DFT results

According to GLLB-SC, GeAs2Te4 (R-3m) has a theoretical GLLB-SC band gap of 0.42 eV. At the GLLB-SC level, SnBa3O5 (I4/mcm) shows a theoretical GLLB-SC band gap of 3.62 eV. At the GLLB-SC level, fluoborite (Mg3BO3F3) shows a theoretical GLLB-SC band gap of 9.98 eV.